Q: What does RPBE give for the monoclinic Ru3OsP4 (011) surface (space group Pm, No. 6)?
A: The RPBE ΔE_ads(*H) is -0.28 eV.